{"formula": "Sn2NCl", "sg": "P-4m2, #115", "xc": "PET-OMat-S (machine-learned potential)", "ΔEf [eV/atom]": -0.12}